Cu₂NiGeO₄ in Fmm2 was studied in r2SCAN+U, where its total magnetic moment per formula unit equals 2.03 μB.

Within r2SCAN meta-GGA, CoPd₂Cu in R3m is found to have a total magnetic moment of 2.5 μB/formula unit.

Fe4NiAl5 in Pmmm was studied in r2SCAN meta-GGA, where its magnetic moment equals 0.00 μB/formula unit.

Within r2SCAN meta-GGA, Li8GeO6 in P63cm is found to have a net moment of 0.00 μB per formula unit.

KTaN₂ in P4₁2₁2 was studied in r2SCAN+rVV10, where its net magnetic moment equals 0.00 μB per formula unit.

Co₃Ag₂Cu in P3m1 was studied in WC (remark: another spin order may be lower), where its total spin moment equals 4.85 μB per formula unit.

Li8SnO6 in R-3 was studied in HSE06 hybrid DFT, where its total spin moment equals 0.00 μB per formula unit.

Within HSE06+D3, ErFeO₃ orthoferrite (remark: in its own antiferromagnetic order; 4f moments left out) is found to have a magnetic moment per formula unit of 0.00 μB.

Within HSE06 hybrid DFT, AgTaS₂ in P6₃/mmc is found to have a net magnetic moment of 0.00 μB/formula unit.

Ba₂BeP₂ in Ibam was studied in r2SCAN meta-GGA, where its net moment equals 0.00 μB per formula unit.

Within r2SCAN meta-GGA, Bh CoPt in P6̄m2 is found to have a magnetic moment of 2.3 μB/formula unit.

Within r2SCAN meta-GGA, Hf4GaC2 in R-3m is found to have a magnetic moment per formula unit of 0.00 μB.